{"compound": "Rb2GeOSeS", "space_group": "No. 12", "method": "r2SCAN+rVV10", "hull distance [meV per atom]": 25, "cohesion energy [eV per atom]": 3.77, "mass density [g/cm³]": 3.56}
{"compound": "RbKNaBi", "space_group": "No. 216", "method": "LDA", "mean atomic volume [A^3/atom]": 33.0}
{"compound": "RbCdYCl6", "space_group": "P312", "method": "GGA-PBEsol", "elastic constant C44 [GPa]": 6.09, "ω_max(Γ) of the simulation cell [cm^-1]": 258.6, "VRH Poisson's ratio": 0.328, "longitudinal sound velocity vl (polycrystalline) [km s⁻¹]": 2.776, "speed of sound (shear waves, polycrystal) [km s⁻¹]": 1.405, "θD from elastic constants [K]": 147.5}
{"compound": "NbTeSe", "space_group": "No. 160", "method": "r²SCAN", "remark": "the magnetic order is undecided", "maximum on-site magnetic moment [Bohr magnetons]": 0.53, "saturation magnetic polarisation Js [T]": 0.13, "magnitude of the spin polarization at the Fermi level [%]": 60, "ferromagnetic stabilization energy relative to the lowest competing magnetic order [meV per magnetic atom]": 1}